Sn2AuSb2 in No. 55
functional: r2SCAN+rVV10
plasma frequency: 5.98 eV
rms Fermi velocity: 8.92 ×10⁵ m/s
resistivity times mean free path: 13.3 ×10⁻¹⁶ Ω m²
lowest plasma frequency: 5.00 eV
highest plasma frequency: 7.18 eV
resistivity times mean free path along best axis: 9.36 ×10⁻¹⁶ Ω m²

Sc4PN2 in No. 63
functional: r²SCAN
plasma frequency: 2.52 eV
rms Fermi velocity: 3.05 ×10⁵ m/s
resistivity times mean free path: 25.0 ×10⁻¹⁶ Ω m²
lowest plasma frequency: 2.09 eV
highest plasma frequency: 2.71 eV
resistivity times mean free path along best axis: 21.7 ×10⁻¹⁶ Ω m²

Al3PtNb2 in No. 194
functional: r²SCAN
plasma frequency: 2.90 eV
rms Fermi velocity: 4.76 ×10⁵ m/s
resistivity times mean free path: 29.1 ×10⁻¹⁶ Ω m²
lowest plasma frequency: 2.24 eV
highest plasma frequency: 3.89 eV
resistivity times mean free path along best axis: 16.7 ×10⁻¹⁶ Ω m²

PdMn4S8 in No. 12
functional: r²SCAN
plasma frequency: 1.61 eV
rms Fermi velocity: 2.37 ×10⁵ m/s
resistivity times mean free path: 49.6 ×10⁻¹⁶ Ω m²
lowest plasma frequency: 1.06 eV
highest plasma frequency: 1.92 eV
resistivity times mean free path along best axis: 38.3 ×10⁻¹⁶ Ω m²

IrNi3 in No. 194
functional: r²SCAN
plasma frequency: 5.21 eV
rms Fermi velocity: 2.99 ×10⁵ m/s
resistivity times mean free path: 7.38 ×10⁻¹⁶ Ω m²
lowest plasma frequency: 5.03 eV
highest plasma frequency: 5.55 eV
resistivity times mean free path along best axis: 6.23 ×10⁻¹⁶ Ω m²

Zn2CuY3 in No. 65
functional: r²SCAN
plasma frequency: 3.97 eV
rms Fermi velocity: 4.07 ×10⁵ m/s
resistivity times mean free path: 13.5 ×10⁻¹⁶ Ω m²
lowest plasma frequency: 3.75 eV
highest plasma frequency: 4.16 eV
resistivity times mean free path along best axis: 12.5 ×10⁻¹⁶ Ω m²

Pd3NiHf2 in No. 99
functional: r²SCAN
plasma frequency: 4.36 eV
rms Fermi velocity: 4.27 ×10⁵ m/s
resistivity times mean free path: 12.1 ×10⁻¹⁶ Ω m²
lowest plasma frequency: 3.32 eV
highest plasma frequency: 4.80 eV
resistivity times mean free path along best axis: 10.3 ×10⁻¹⁶ Ω m²

Bi4Sc2Ba3 in No. 12
functional: r2SCAN+rVV10
plasma frequency: 0.49 eV
rms Fermi velocity: 1.50 ×10⁵ m/s
resistivity times mean free path: 375 ×10⁻¹⁶ Ω m²
lowest plasma frequency: 0.31 eV
highest plasma frequency: 0.70 eV
resistivity times mean free path along best axis: 212 ×10⁻¹⁶ Ω m²

Ag5SbS6 in No. 12
functional: r²SCAN
plasma frequency: 2.13 eV
rms Fermi velocity: 2.69 ×10⁵ m/s
resistivity times mean free path: 31.4 ×10⁻¹⁶ Ω m²
lowest plasma frequency: 1.87 eV
highest plasma frequency: 2.42 eV
resistivity times mean free path along best axis: 25.9 ×10⁻¹⁶ Ω m²

VHf6As2 in No. 189
functional: r²SCAN
plasma frequency: 2.28 eV
rms Fermi velocity: 2.44 ×10⁵ m/s
resistivity times mean free path: 24.4 ×10⁻¹⁶ Ω m²
lowest plasma frequency: 2.27 eV
highest plasma frequency: 2.30 eV
resistivity times mean free path along best axis: 23.9 ×10⁻¹⁶ Ω m²

RuHoSi in No. 62
functional: r²SCAN
plasma frequency: 2.98 eV
rms Fermi velocity: 2.80 ×10⁵ m/s
resistivity times mean free path: 16.9 ×10⁻¹⁶ Ω m²
lowest plasma frequency: 2.09 eV
highest plasma frequency: 3.71 eV
resistivity times mean free path along best axis: 12.1 ×10⁻¹⁶ Ω m²

OsKP in No. 129
functional: r2SCAN+rVV10
plasma frequency: 2.92 eV
rms Fermi velocity: 4.62 ×10⁵ m/s
resistivity times mean free path: 29.4 ×10⁻¹⁶ Ω m²
lowest plasma frequency: 1.04 eV
highest plasma frequency: 3.50 eV
resistivity times mean free path along best axis: 21.2 ×10⁻¹⁶ Ω m²

Y4PdPSe2 in P2/m
functional: r²SCAN
plasma frequency: 2.60 eV
rms Fermi velocity: 3.42 ×10⁵ m/s
resistivity times mean free path: 26.0 ×10⁻¹⁶ Ω m²
lowest plasma frequency: 1.97 eV
highest plasma frequency: 2.88 eV
resistivity times mean free path along best axis: 21.3 ×10⁻¹⁶ Ω m²

Al6PtY2Ge4 in No. 166
functional: r²SCAN
plasma frequency: 3.78 eV
rms Fermi velocity: 7.43 ×10⁵ m/s
resistivity times mean free path: 26.9 ×10⁻¹⁶ Ω m²
lowest plasma frequency: 1.70 eV
highest plasma frequency: 4.47 eV
resistivity times mean free path along best axis: 19.5 ×10⁻¹⁶ Ω m²

ZnMgCa in No. 57
functional: r²SCAN
plasma frequency: 3.68 eV
rms Fermi velocity: 5.21 ×10⁵ m/s
resistivity times mean free path: 20.3 ×10⁻¹⁶ Ω m²
lowest plasma frequency: 3.36 eV
highest plasma frequency: 4.19 eV
resistivity times mean free path along best axis: 16.7 ×10⁻¹⁶ Ω m²

CaAgAuGa2 in Imm2
functional: r²SCAN
plasma frequency: 5.84 eV
rms Fermi velocity: 7.44 ×10⁵ m/s
resistivity times mean free path: 12.1 ×10⁻¹⁶ Ω m²
lowest plasma frequency: 5.47 eV
highest plasma frequency: 6.03 eV
resistivity times mean free path along best axis: 11.4 ×10⁻¹⁶ Ω m²

PdBiSe in No. 198
functional: r²SCAN
plasma frequency: 2.84 eV
rms Fermi velocity: 4.05 ×10⁵ m/s
resistivity times mean free path: 28.0 ×10⁻¹⁶ Ω m²

V4PdSe8 in No. 216
functional: r²SCAN
plasma frequency: 2.12 eV
rms Fermi velocity: 2.40 ×10⁵ m/s
resistivity times mean free path: 30.5 ×10⁻¹⁶ Ω m²
spin polarisation of current: -44 %

CrFePt2 in I-4m2
functional: r²SCAN
plasma frequency: 4.25 eV
rms Fermi velocity: 3.96 ×10⁵ m/s
resistivity times mean free path: 12.9 ×10⁻¹⁶ Ω m²
lowest plasma frequency: 3.58 eV
highest plasma frequency: 5.35 eV
resistivity times mean free path along best axis: 8.78 ×10⁻¹⁶ Ω m²

Rh6YP4 in No. 174
functional: r²SCAN
plasma frequency: 2.11 eV
rms Fermi velocity: 2.57 ×10⁵ m/s
resistivity times mean free path: 31.3 ×10⁻¹⁶ Ω m²
lowest plasma frequency: 1.46 eV
highest plasma frequency: 3.02 eV
resistivity times mean free path along best axis: 16.4 ×10⁻¹⁶ Ω m²

AuSr3I3 in No. 11
functional: r2SCAN+rVV10
plasma frequency: 0.55 eV
rms Fermi velocity: 2.27 ×10⁵ m/s
resistivity times mean free path: 436 ×10⁻¹⁶ Ω m²
lowest plasma frequency: 0.23 eV
highest plasma frequency: 0.89 eV
resistivity times mean free path along best axis: 188 ×10⁻¹⁶ Ω m²

AlIrSc2 in No. 123
functional: r²SCAN
plasma frequency: 4.47 eV
rms Fermi velocity: 5.21 ×10⁵ m/s
resistivity times mean free path: 14.0 ×10⁻¹⁶ Ω m²
lowest plasma frequency: 3.71 eV
highest plasma frequency: 4.80 eV
resistivity times mean free path along best axis: 12.1 ×10⁻¹⁶ Ω m²

Au3PtSc4 in No. 25
functional: r²SCAN
plasma frequency: 3.77 eV
rms Fermi velocity: 3.78 ×10⁵ m/s
resistivity times mean free path: 14.1 ×10⁻¹⁶ Ω m²
lowest plasma frequency: 3.16 eV
highest plasma frequency: 4.17 eV
resistivity times mean free path along best axis: 12.3 ×10⁻¹⁶ Ω m²

NiMn2Se4 in C2/m
functional: r²SCAN
plasma frequency: 2.74 eV
rms Fermi velocity: 4.18 ×10⁵ m/s
resistivity times mean free path: 29.3 ×10⁻¹⁶ Ω m²
lowest plasma frequency: 2.61 eV
highest plasma frequency: 2.83 eV
resistivity times mean free path along best axis: 27.0 ×10⁻¹⁶ Ω m²

Sn2Nb in No. 180
functional: r²SCAN
plasma frequency: 2.71 eV
rms Fermi velocity: 2.80 ×10⁵ m/s
resistivity times mean free path: 21.3 ×10⁻¹⁶ Ω m²
lowest plasma frequency: 2.50 eV
highest plasma frequency: 3.10 eV
resistivity times mean free path along best axis: 19.3 ×10⁻¹⁶ Ω m²

In4Ag2La3 in No. 12
functional: r²SCAN
plasma frequency: 2.22 eV
rms Fermi velocity: 3.11 ×10⁵ m/s
resistivity times mean free path: 33.5 ×10⁻¹⁶ Ω m²
lowest plasma frequency: 2.09 eV
highest plasma frequency: 2.43 eV
resistivity times mean free path along best axis: 26.5 ×10⁻¹⁶ Ω m²

In7Te in No. 225
functional: r²SCAN
plasma frequency: 5.67 eV
rms Fermi velocity: 10.2 ×10⁵ m/s
resistivity times mean free path: 16.1 ×10⁻¹⁶ Ω m²

In4Sr in No. 139
functional: r²SCAN
plasma frequency: 3.93 eV
rms Fermi velocity: 9.13 ×10⁵ m/s
resistivity times mean free path: 31.2 ×10⁻¹⁶ Ω m²
lowest plasma frequency: 2.59 eV
highest plasma frequency: 4.45 eV
resistivity times mean free path along best axis: 25.0 ×10⁻¹⁶ Ω m²

Zr3PdZn8 in R3m
functional: r²SCAN
plasma frequency: 2.07 eV
rms Fermi velocity: 2.77 ×10⁵ m/s
resistivity times mean free path: 35.2 ×10⁻¹⁶ Ω m²
lowest plasma frequency: 1.94 eV
highest plasma frequency: 2.31 eV
resistivity times mean free path along best axis: 28.6 ×10⁻¹⁶ Ω m²

Pd6As in No. 123
functional: r²SCAN
plasma frequency: 4.54 eV
rms Fermi velocity: 4.62 ×10⁵ m/s
resistivity times mean free path: 11.8 ×10⁻¹⁶ Ω m²
lowest plasma frequency: 4.17 eV
highest plasma frequency: 4.71 eV
resistivity times mean free path along best axis: 11.3 ×10⁻¹⁶ Ω m²

Th6AsSe2S3 in No. 12
functional: r²SCAN
plasma frequency: 4.33 eV
rms Fermi velocity: 5.66 ×10⁵ m/s
resistivity times mean free path: 15.9 ×10⁻¹⁶ Ω m²
lowest plasma frequency: 3.89 eV
highest plasma frequency: 4.55 eV
resistivity times mean free path along best axis: 14.4 ×10⁻¹⁶ Ω m²

Mg7Sb in No. 225
functional: r²SCAN
plasma frequency: 5.56 eV
rms Fermi velocity: 8.71 ×10⁵ m/s
resistivity times mean free path: 14.4 ×10⁻¹⁶ Ω m²